DFT results

At the r²SCAN+rVV10 level, Br9 Cs3 Rh2 in P6$_3$/mmc shows an E_above_hull of 0.0 meV per atom, a cohesive energy of the solid of 3.20 eV atom⁻¹ and a calculated density of 4.93 g/cm3.

According to r2SCAN, Ca1 F6 Pt1 in P$\bar{3}$1c has an E_above_hull of 0.0 meV per atom, a cohesive energy of the solid of 4.22 eV atom⁻¹, a calculated density of 5.00 g/cm3 and a spin-orbit-corrected formation energy per atom of -2.606 eV atom⁻¹. Experimentally, Ca1 F6 Pt1 (LiSbF6 type, R-3) has a density of 4.86 g/cm³ (powder).

According to r2SCAN, Cs1 Ga2 H8 Na1 in R$\bar{3}$ has an E_above_hull of 5 meV per atom, a cohesive energy of the solid of 2.39 eV atom⁻¹ and a calculated density of 2.52 g/cm3.

At the r²SCAN+rVV10 level, C$_{10}$H$_8$BrNO$_2$ in P$\bar{1}$ shows an E_above_hull of 243 meV per atom, a cohesive energy of the solid of 5.11 eV atom⁻¹ and a calculated density of 1.86 g/cm3.

According to r2SCAN, In5 K1 S8 in C2/m has an E_above_hull of 0.0 meV per atom, a cohesive energy of the solid of 3.49 eV atom⁻¹ and a calculated density of 4.30 g/cm3.

At the r2SCAN level, Cr1 Mn1 N4 Sr2 in Pmmn shows an E_above_hull of 73 meV per atom, a cohesive energy of the solid of 4.58 eV atom⁻¹ and a calculated density of 4.78 g/cm3.

At the r²SCAN+rVV10 level, Na3 Nd1 Te6 Tm2 in C2/m (remark: 4f levels left out) shows an E_above_hull of 4 meV per atom, a calculated density of 5.85 g/cm3 and a spin-orbit-corrected formation energy per atom of -1.538 eV atom⁻¹.

According to r2SCAN, Ba1 Mg1 O6 Sr1 W1 in F$\bar{4}$3m has an E_above_hull of 11 meV per atom, a cohesive energy of the solid of 6.06 eV atom⁻¹, a calculated density of 6.82 g/cm3 and a spin-orbit-corrected formation energy per atom of -2.998 eV atom⁻¹.

According to r²SCAN+rVV10, Al1 H1 O2 in Cmc2$_1$ has an E_above_hull of 14 meV per atom, a cohesive energy of the solid of 5.48 eV atom⁻¹ and a calculated density of 3.14 g/cm3. When Al1 H1 O2 (diaspore, α, Pnma) is measured, the density is 3400 kg/m³ (298 K).

At the r2SCAN level, Br2 F4 Rb2 Ru1 in P$\bar{1}$ shows an E_above_hull of 29 meV per atom, a cohesive energy of the solid of 3.65 eV atom⁻¹ and a calculated density of 3.97 g/cm3.

According to r2SCAN, Bi14 O24 W1 in P1 has an E_above_hull of 5 meV per atom, a cohesive energy of the solid of 4.18 eV atom⁻¹, a calculated density of 8.70 g/cm3 and a spin-orbit-corrected formation energy per atom of -1.248 eV atom⁻¹.

According to r²SCAN+rVV10, B2 Rb2 Se7 in C2/c has an E_above_hull of 0.0 meV per atom, a cohesive energy of the solid of 3.63 eV atom⁻¹ and a calculated density of 4.10 g/cm3.